crystal  space group  system  theory  result
LaInOSe2  Aem2  neutral Se vacancy, site 4c at 0.21 0.25 0.5, Se-rich  DFT-r2SCAN  formation energy of the unrelaxed defect 2.27 eV; net moment change 0.0 μ_B
BaHo₂O₅Pd  P4/mbm  V_Pd⁰, under palladium-rich conditions  DFT-r2SCAN  formation energy of the unrelaxed defect 3.93 eV; ΔM_tot (excluding 4f moments) 2 μ_B
O₁₄P₅Y  C2/c  V_O⁰, Wyckoff site 8f, x = 0.15, y = 0.45, z = 0.82, O-rich chemical potential  DFT-r2SCAN  formation energy of the unrelaxed defect 4.23 eV; net moment change 0.0 μ_B
sarcopside-type Ni3(PO4)2  P21/c  neutral P vacancy, P-rich  r2SCAN+U  formation energy of the unrelaxed defect 15.44 eV; net moment change 1 μ_B
BC₃ClCsF₉  P2₁3  V_Cl⁰, under chlorine-rich conditions  DFT-r2SCAN  formation energy of the unrelaxed defect 3.73 eV; net moment change 1 μ_B
C-type Gd₂O₃  -  V_O⁰, under oxygen-rich conditions  DFT-r2SCAN  formation energy of the unrelaxed defect 6.90 eV; net moment change 0.0 μ_B
Al₂O₉Y₄  P2₁/c  V_Y⁰, 4e site (0.16, 0.62, 0.58), under Y-rich conditions  DFT-r2SCAN  formation energy of the unrelaxed defect 16.15 eV; net moment change 1 μ_B
L12 Al₃Lu  -  V_Lu⁰, under lutetium-rich conditions  DFT-r2SCAN  formation energy of the unrelaxed defect 2.87 eV